In4AsP3 (space group P-43m); r2SCAN; temperature derivative of the conduction band minimum energy at 300 K without thermal expansion -0.11 meV/K; zero-point renormalization of the conduction band minimum at fixed lattice parameters -16 meV; CBM renormalization at 300 K without thermal expansion -40 meV
clinopyroxene MgGeO3 (space group C2/c); r2SCAN; temperature derivative of the conduction band minimum energy at 300 K without thermal expansion -0.31 meV/K; zero-point renormalization of the conduction band minimum at fixed lattice parameters -203 meV; CBM renormalization at 300 K without thermal expansion -250 meV
CsAuSe3 (space group C2/c); r2SCAN; temperature derivative of the conduction band minimum energy at 300 K without thermal expansion -0.34 meV/K; zero-point renormalization of the conduction band minimum at fixed lattice parameters -37 meV; CBM renormalization at 300 K without thermal expansion -118 meV